Simulation summary

| formula | space group | system | method | remark | result |
|---|---|---|---|---|---|
| hafnium niobium oxide HfNbO4 | P2_1/c, #14 | (21-1) facet | RPBE | - | E_ads(H) from RPBE -0.09 eV |
| TaRh2Cu intermetallic | Fm-3m, #225 | - | r2SCAN | - | elastic constant C11 273 GPa; elastic constant C12 237 GPa; elastic constant C44 130 GPa |
| potassium mercury selenide K2HgSe2 | C2/m, #12 | - | r2SCAN+rVV10 | - | electron occupation of the 3p subshell per potassium atom 6.0; occupied K 3p band centre relative to the VBM -13.22 eV; electron occupation of the 5d subshell per mercury atom 9.9; occupied Hg 5d band centre relative to the VBM -6.71 eV; electron occupation of the 4p subshell per selenium atom 5.1; occupied Se 4p band centre relative to the VBM -1.14 eV |
| AgCuSi | P-6m2 | - | HSE06 | - | incompressibility 107 GPa |
| amorphous N57.14Si42.86 | - | Sc replacing Si, mean over sites | HSE06 | this method failed its lab check in oxides; a learned potential made the glass; the carrier often lies away from the defect | ε(−1/0) − Ev 0.70 eV; Ec − ε(−1/0) 3.51 eV |
| RbYSnCl6 | P312 | - | r2SCAN+rVV10 | - | EFG tensor eigenvalue Vzz for Sn 1.52 ×10²¹ V/m²; ηQ(Sn) 0.00; EFG tensor eigenvalue Vzz for Cl -4.52 ×10²¹ V/m²; ηQ(Cl) 0.71; magnitude of e²qQ/h at the Cl site 8.92 MHz; frequency of the uppermost Cl NQR line 4.82 MHz |
| VTlTeO6 | Ima2, #46 | - | r2SCAN+U | - | net spin moment 0.0 μB/atom |
| ZnSrOSe | P6_3mc, #186 | - | r2SCAN | - | electron occupation of the 3d subshell per zinc atom 10; occupied Zn 3d band centre relative to the VBM -5.77 eV; electron occupation of the 2p subshell per oxygen atom 5.4; occupied O 2p band centre relative to the VBM -1.62 eV; electron occupation of the 4p subshell per selenium atom 5.3; occupied Se 4p band centre relative to the VBM -1.97 eV |
| GdSeO3Cl | Pnma, #62 | at 300 K | r2SCAN | - | Λ_median of heat-carrying phonons 17 nm; median speed of heat-carrying phonons 2.2 km s⁻¹; median τ of heat-carrying phonons 5.9 ps |
| thallium tantalum selenide Tl3TaSe4 | I-43m, #217 | - | r2SCAN and r2SCAN+rVV10 | signs depend on the cell's orientation | ionic contribution to the Pockels coefficient r41 0.66 pm/V |
| barium tin oxide BaSnO2 | Pmmn, #59 | - | derived from HSE06, and from the study of self-trapping (r2SCAN+rVV10, with the carrier's self-interaction removed), with any spin-orbit correction | - | calculated bandgap with any SOC correction, minus the depth of the hole polaron level 1.65 eV |
| Al4SiGe3O14 | R-3m, #166 | - | HSE06 | - | calculated minimum direct energy gap 4.491 eV |
| europium palladium aluminum silicide EuPdAl4Si2 | P4/mmm, #123 | - | r2SCAN | - | first-neighbor distance r(Si–Si) 2.33 Å; closest Pd–Al contact distance 2.53 Å; closest Eu–Si contact distance 3.22 Å |
| FeVTe2 | P21/c | - | r2SCAN+rVV10 | - | volume 24 Å^3/atom |
| Zr4SiC2Sb | P-6m2 | - | r2SCAN | metallic, and in good metals electrons carry most of the heat | bulk modulus divided by modulus of rigidity 2.03; vl 6.15 km s⁻¹; transverse sound velocity 3.36 km s⁻¹; mean sound speed 3.74 km s⁻¹; TD 433 K; minimum lattice thermal conductivity 1.1 W/m·K |
| chromium tin selenide CrSnSe2 | R-3m, #166 | - | r2SCAN | - | net spin moment 0.0 μB/atom |
| FeCo2Ni9 intermetallic | P4/mmm, #123 | at 2 GPa | PBEsol+DMFT | - | largest persistent d-electron local moment in the paramagnet 2.470 μ_B; maximum instantaneous local moment of a d shell 2.709 μ_B |
| barium silver oxide BaAg2O2 | I4_1/amd, #141 | K replacing Ba, in equilibrium with the phases into which the crystal would decompose | r2SCAN with HSE06 band edges | - | formation energy (charge 0, Fermi level at VBM) 0.94 eV; formation energy (charge -1, Fermi level at VBM) 0.99 eV |
| BiVCl6 | R-3 | - | BEEF-vdW | - | volume 27 Å^3/atom |
| V2Mn3Ge2 | R3m | - | r2SCAN | - | electron occupation of the 3d subshell per vanadium atom 3.9; centre of gravity of the occupied V 3d states with respect to the Fermi energy -1.95 eV; electron occupation of the 3d subshell per manganese atom 5.7; centre of gravity of the occupied Mn 3d states with respect to the Fermi energy -2.85 eV; electron occupation of the 4s subshell per germanium atom 1.5; centre of gravity of the occupied Ge 4s states with respect to the Fermi energy -9.50 eV |
| SrPt4As6 | C2/c | - | HSE06 + spin-orbit coupling | - | 300 K thermoelectric power (TEP) without doping -144 μV K⁻¹; 600 K thermoelectric power (TEP) without doping -69 μV K⁻¹; 900 K thermoelectric power (TEP) without doping -70 μV K⁻¹ |
| UI2F | R3m, #160 | - | HSE06 | - | calculated monolayer bandgap Eg 1.93 eV |
| copper ruthenium oxide Cu3RuO6 | R-3, #148 | - | r2SCAN | - | rigidity modulus 71 GPa; Young's modulus 186 GPa |
| Ni2TaGa intermetallic | Fm-3m, #225 | (331) facet, no spin | r2SCAN | - | surface energy 2.1 J m-2 |